Compound, Symmetry, Theory, Result
TiNbC₂, P4/mmm, r2SCAN+rVV10, unit cell volume 42.78 Å³; number of atoms in the cell 4
Hf3AlC, Pm-3m, r2SCAN, unit cell volume (5 atoms) 87.95 Å³
Co₃Ga₂Al₂, R3̄m, PBEsol, "unit cell volume (hexagonal axes, 21 atoms) 268.2 Å³"
Ca₂PtAuN, P4/mmm, BLYP, unit cell volume (Z = 1) 102.9 Å³